Calculated properties

Compound & Symmetry & Method & Remark & Onset of direct absorption at 1 per μm [eV] & Calculated onset above band gap [eV] & Onset of direct absorption at 10 per μm [eV] & Direct absorption at 589 nm [per μm] & Efficiency of an ideal solar cell 0.5 μm thick by direct absorption [%] \\
\hline
Ca$_2$CoNbO$_6$ & P2$_1$/m & r2SCAN+U shifted to the HSE06 gap & - & 3.10 & 0.05 & 3.14 & 0.00 & 3.4 \\
C30H30O6S2 & C2 & r2SCAN+rVV10 shifted to the HSE06 gap & - & 4.50 & 0.04 & 4.64 & 0.00 & 0.0 \\
C$_{26}$H$_{22}$N$_6$ & P-1 & r2SCAN+rVV10 shifted to the HSE06 gap & - & 3.05 & 0.11 & 3.09 & 0.00 & 3.3 \\
KNaPa$_2$O$_6$ & R3 & r2SCAN shifted to the HSE06 gap + SOC & - & 5.05 & 0.65 & 5.63 & 0.00 & 0.0 \\
Cs$_3$Hg$_2$NiF$_9$ & P-3m1 & r2SCAN+U shifted to the HSE06 gap & - & 4.29 & 1.24 & 5.09 & 0.00 & 0.2 \\
Rb$_5$ClF$_4$ & C2/m & r2SCAN+rVV10 shifted to the HSE06 gap & - & 6.89 & 0.35 & 8.03 & 0.00 & 0.0 \\
NaPb2PuBr8 & P-1 & r2SCAN+rVV10 shifted to the HSE06 gap & - & 4.51 & 1.33 & 5.53 & 0.00 & 0.3 \\
Nd4Si3S12 & R3c & r2SCAN shifted to the HSE06 gap & 4f levels left out & 3.36 & 0.35 & 3.92 & 0.00 & 2.1 \\
sodium aluminum hydroxycarbonate (NaAl(CO$_3$)(OH)$_2$) & Imma & r2SCAN shifted to the HSE06 gap & - & 7.84 & 0.78 & 8.04 & 0.00 & 0.0 \\
calcioaravaipaite (Ca$_2$PbAlF$_9$) & - & r2SCAN shifted to the HSE06 gap + SOC & - & 6.72 & 0.00 & 6.72 & 0.00 & 0.0 \\
RbUO$_3$Br & P2$_1$/m & r2SCAN shifted to the HSE06 gap + SOC & - & 3.10 & 0.00 & 3.37 & 0.00 & 3.3 \\
Ba$_2$Co$_3$F$_{10}$ & C2/m & r2SCAN+U shifted to the HSE06 gap & - & 6.19 & 1.20 & 7.38 & 0.00 & 0.0 \\
GaVO4 & Cmcm & r2SCAN shifted to the HSE06 gap & - & 4.86 & 0.10 & 5.15 & 0.00 & 0.0 \\
MgNiF$_4$ & Cmmm & r2SCAN+U shifted to the HSE06 gap & - & 6.78 & 0.42 & 6.98 & 0.00 & 0.0 \\
TlMn$_2$InBr$_8$ & C2/m & r2SCAN+U+rVV10 shifted to the HSE06 gap & - & 3.12 & 0.10 & 3.67 & 0.00 & 3.4 \\
CsLi$_6$TaO$_6$ & R-3m & r2SCAN shifted to the HSE06 gap & - & 6.43 & 0.44 & 6.56 & 0.00 & 0.0 \\
C$_{19}$H$_{25}$NO$_8$ & P1 & r2SCAN+rVV10 shifted to the HSE06 gap & - & 4.35 & 0.01 & 4.78 & 0.00 & 0.0 \\
La2ICl5 & Pm & r2SCAN+rVV10 shifted to the HSE06 gap & - & 4.78 & 0.09 & 4.87 & 0.00 & 0.0 \\
C$_6$H$_{26}$N$_4$O$_{10}$S$_2$ & P-1 & r2SCAN+rVV10 shifted to the HSE06 gap & - & 8.00 & 0.54 & 9.22 & 0.00 & 0.0 \\
C$_4$H$_{12}$F$_6$N$_2$Si & C2/c & r2SCAN+rVV10 shifted to the HSE06 gap & - & 9.66 & 0.41 & 10.15 & 0.00 & 0.0 \\
GdTmCu$_2$O$_4$ & P-3m1 & r2SCAN shifted to the HSE06 gap & 4f levels left out & 4.05 & 0.10 & 4.08 & 0.00 & 0.0 \\
Ba$_2$PbB$_6$O$_{12}$ & R-3 & r2SCAN shifted to the HSE06 gap + SOC & - & 5.15 & 0.19 & 5.15 & 0.00 & 0.0 \\
RbAgLaCl$_5$ & C2/c & r2SCAN+rVV10 shifted to the HSE06 gap & - & 5.05 & 0.08 & 5.29 & 0.00 & 0.0 \\
Ba2CrF6 & P21/c & r2SCAN+U shifted to the HSE06 gap & - & 5.70 & 1.26 & 8.77 & 0.00 & 0.0 \\